{"compound": "Nb2CoSb", "space_group": "P21/m", "method": "PBEsol+DMFT", "electronic heat capacity coefficient γ [mJ/(mol K²)]": 20.792}